Computed values

Within DFT (r2SCAN), Zn₂Cu₂Ca₃Si₄ in Immm is found to have a Ca 3d PDOS at E_F (states/eV/Ca atom) of 0.27, a Cu 3d PDOS at E_F (states/eV/Cu atom) of 0.10, a Zn 3d PDOS at E_F (states/eV/Zn atom) of 0.015 and a Si 3p PDOS at E_F (states/eV/Si atom) of 0.43. VNa₃Cl₆ in C2 was studied in r2SCAN+U+rVV10, where its zz component of the V electric-field-gradient tensor in its principal axis system equals 7.50 ×10²¹ V/m², its EFG asymmetry parameter η at the V site equals 0.19, its magnitude of the V quadrupole coupling constant equals 9.44 MHz and its max. NQR freq. (V) equals 2.01 MHz.